DFT results

V7Si (vanadium silicide) (space group I4/mmm); r2SCAN meta-GGA; ħω_max 45 meV
Sr4Rh (space group Cmce); r2SCAN meta-GGA; ħω_max 18 meV
zircon-type ZrSiO4, electrons in the conduction band; PBEsol on HSE06 bands; ħω_max 137 meV